We ran HSE06, with r2SCAN's spin-orbit correction on OsAs2P2 (P21/c) (wavelength: 980, thickness: 1000, diameter: 20, bias: 1, gap: HSE06, bands: hse06) and found that its computed photodiode band gap is 0.77 eV.